Simulation summary

Crystal, Space group, System, Functional, Remark, Result
Na3SrO8, #69, -, DFT (r2SCAN), -, L* value 7; CIELAB red-green coordinate a* 5; yellowness (b*) -15; C* 15
PdCu4, P42/m, +2.4% biaxial strain in the (001) plane, WC, -, average DOS within approximately ±0.4 eV of the Fermi level 0.312 states/eV per atom
Cr2Sr2CsF11, #139, -, r2SCAN+U, -, computed E_gap 4.17 eV
cubic MoBaO3, -, "Mo-site Ag, sublattice concentration 1/8", AM05, -, average DOS within approximately ±0.4 eV of the Fermi level 0.420 states/eV per atom
SnS, Cmcm, -, r2SCAN + spin-orbit coupling, "The undoped crystal's own electrons and holes change the coefficient by 10 μV/K or more up to 10¹⁹ per cm³ at 900 K, and the second set's often at heavier doping and lower temperature too. Those values hang on the gap, and on giving electrons and holes the same relaxation time. r2SCAN usually makes a gap too narrow. HSE06 gives these bands a gap of 1.31 eV", intrinsic Seebeck coefficient at 600 K -406 μV K⁻¹; intrinsic Seebeck coefficient at 900 K -277 μV K⁻¹
Ni3Cr2SbP6O24, #146, -, r2SCAN+U, -, density of states at the Fermi level 0.20 per eV per atom
MnZrB2O6, #148, at a temperature of 300 K, r2SCAN+U, -, lattice thermal conductivity (κ_l) along [100] 7.2 W/(m·K); LTC along the b-axis 7.2 W/(m·K); LTC along the c-axis 5.2 W/(m·K)
monoclinic WZnO4, -, "vacant O site, at (x, y, z) = (0.28, 0.39, 0.06), Wyckoff 4g", r2SCAN with HSE06 band edges, further charges may be stable, E(2-/-) - E_VBM 4.10 eV; E_CBM - E(2-/-) 0.28 eV